Formula & Space group & Theory & E$_{p}$,mid/E$_{p}$,max of the three principal plasma energies & Planar-surface α$_{s}$ [%] & Luminous transmittance in daylight (10 nm film) [%] & −Re(ε)/Im(ε) at a wavelength of 633 nm & 633 nm reflectivity [%] & Difference in %R between polarizations (λ = 633 nm) [points] \\
\hline
LiPtGe & P6$_{3}$/mmc & r2SCAN & 1 & 26 & 36 & 1.50 & 80 & 1 \\
D022 titanium trialuminide & I4/mmm & r2SCAN & 1 & 47 & 15 & 0.00 & 50 & 10 \\